DFT results

With r²SCAN, we obtain for Tb3ReO7 (Amm2, orthorhombic) a net moment without 4f moments of 0.00 μB per formula unit.
Calculations on Sr2Pb2SmCu3O8 (P4/mmm, tetragonal) with r²SCAN yield a net moment without 4f moments of 0.00 μB per formula unit.
Calculations on CsErCuSe3 (Cmcm, orthorhombic) with r²SCAN+rVV10 yield a net moment without 4f moments of 0.00 μB per formula unit.
With r²SCAN+rVV10, we obtain for Ho5NiSb2 (Pnma, orthorhombic) a net moment without 4f moments of 0.98 μB per formula unit, a magnetisation without 4f moments of 0.056 T and a spin polarisation at Fermi level percent without 4f moments of 37.
With r²SCAN+rVV10, we obtain for LaPrBr5 (P21/m, monoclinic) a net moment without 4f moments of 0.00 μB per formula unit.
With r²SCAN, we obtain for Tm3Co11B4 (P6/mmm) a net moment without 4f moments of 10.47 μB per formula unit and a magnetisation without 4f moments of 0.59 T.
With r²SCAN+U, we obtain for Ba2PmUO6 (Fm-3m) a net moment without 4f moments of 0.00 μB per formula unit.
With r²SCAN, we obtain for Ho3Co2Ge3 (Cmcm) a net moment without 4f moments of 0.00 μB per formula unit.